Computed values

At the r2SCAN level, Sr4GaAl3 (Pmm2) shows a Drude plasma frequency of 2.78 eV, a √⟨v_F²⟩ of 3.65 ×10⁵ m/s, a product of electrical resistivity ρ and carrier mean free path λ of 25.1 ×10⁻¹⁶ Ω m², a ħω_p,min of 1.87 eV, an ωp,max of 3.39 eV and an electrical resistivity times electron mean free path (ρ·λ) for transport along the best axis of 16.5 ×10⁻¹⁶ Ω m².
At the G0W0 from r²SCAN level, Cs2HgSbBr6 (Fm-3m, No. 225) shows a G0W0 band narrowing at the Fermi level (r2SCAN starting point) of -2 %, a G0W0 occupied bandwidth (r2SCAN starting point) of 7.29 eV and a G0W0 quasiparticle weight at the Fermi level (r2SCAN starting point) of 0.661.